Simulation summary

MS2 run on tetragonal Y3ZrIr2Rh2 in P4mm, no. 99, (2,2) superlattice (remark: doubtful: it includes the strain energy of another functional's geometry) finished: E_form = -0.77 eV atom⁻¹
r2SCAN run on orthorhombic Sr3Mg2Al9 in Immm, no. 71 finished: E_form = -0.20 eV atom⁻¹
r2SCAN+rVV10 run on monoclinic SbAsP2 in Cm, no. 8 finished: E_form = 0.06 eV atom⁻¹
SevenNet-0 (machine-learned potential) run on orthorhombic lead(II,IV) oxide in Pbam, no. 55 finished: E_form = -1.05 eV atom⁻¹ [measured: Pb3O4 (tetragonal, P42/mbc): formation enthalpy -734.7 kJ/mol (298 K)]
r2SCAN+rVV10 run on tetragonal SrHfPt2 in P4/mmm, no. 123 finished: E_form = -1.01 eV atom⁻¹
vdW-DF-cx run on orthorhombic yttrium orthoferrite in Pnma, no. 62 finished: E_form = -2.58 eV atom⁻¹
r2SCAN+U run on monoclinic Li4CoPdO6 in C2, no. 5 finished: E_form = -1.59 eV atom⁻¹
r2SCAN run on AgAu6Sn2 in C2/m finished: E_form = 0.03 eV atom⁻¹
r2SCAN+D3(BJ) run on triclinic NaAgCdSiS2Se2 in P1, no. 1 finished: E_form = -0.75 eV atom⁻¹
r2SCAN run on tetragonal Hf5CuZn4 in P4/mmm, no. 123 finished: E_form = -0.20 eV atom⁻¹
r2SCAN+rVV10 run on monoclinic Tl2PoBr6 in P2_1/c, no. 14 finished: E_form = -0.77 eV atom⁻¹
PBEsol run on tetragonal Hf4Mn2Ir4NiPtAl4 in I-42m, no. 121 finished: E_form = -0.78 eV atom⁻¹